First-principles data

Compound; Space group; Case; measured; Functional; Remark; Result
NiAs-type niobium(II) sulfide; -; -; -; PBEsol with the coupling to phonons; -; Sommerfeld constant γ 7.60 mJ/(mol K²)
B19 WIr; Pmma, orthorhombic; -; -; PBEsol; without LO-TO splitting; highest-frequency Γ mode without LO–TO splitting 190 1/cm
tetragonal F8 Os1 Sr1; P-42m, tetragonal; start: HSE06; -; G₀W₀@HSE06; -; "smallest direct quasiparticle gap from G0W0 on top of HSE06 4.25 eV; difference between the lowest direct and fundamental band gaps (E_dir − E_g) from G₀W₀ on top of HSE06 0.00 eV"
monoclinic Re1 S6 W2; Cm, monoclinic; free-standing 2D crystal, thickness of 2 layers; -; optB88-vdW; -; cleaving energy 0.54 J m⁻²
triclinic Ag1 Cl7 Zr1; P-1, triclinic; -; -; r2SCAN+rVV10; -; computed band gap 0.48 eV
Bi2ThSbO4F5; P21/m; -; -; HSE06; -; computed band gap 4.28 eV
hexagonal tantalum(III) nitride (TaN); P-62m, hexagonal; [11-20]–[1-100] shear strain: +4.5%; unstrained TaN (ε, P-62m): resistivity = 128 μΩ cm; PBEsol; -; bulk resistivity at room temperature 11.5 uOhm cm
Ba2TiO4; I4/mmm; -; -; a calculation of effective masses (r2SCAN on HSE06's structure, without spin-orbit coupling); or more; heaviest principal electron mass 50 m₀
rhombohedral sodium hexafluorobismuthate (NaBiF6); R-3, rhombohedral; -; -; PBE; -; computed lowest direct bandgap 2.97 eV
URuB4; Cmmm; -; -; r2SCAN; -; net magnetization 0.00 μB/atom
α-nickel sulphide; -; -; density = 5.5 g/cm³ (NiAs type), a = 3.439, c = 5.348 Å (NiAs type, form stable above 485 C); PBEsol; -; "mass density 5.915 g/cm^3; mean nearest-neighbour distance 2.340 Å; lattice parameter a 3.405 Å; c lattice constant 5.074 Å; ⟨d_NN⟩ (S site, 6-fold coordination) 2.340 Å"
Th4C2Cl5; Immm; -; -; r2SCAN; -; "mass density 7.38 g/cm^3; signed distance to the hull of all other phases (positive above) 151 meV atom⁻¹; crystal binding energy relative to isolated atoms 5.74 eV/atom; DOS(E_F) 0.54 per eV per atom"